Computed values

Task: estimate the DFT (r2SCAN) result for La3Cu2Ge4 (C2/m).
Answer: minimum distance from La to its nearest neighbors 3.170 Å and longest La bond length in the first coordination shell 3.368 Å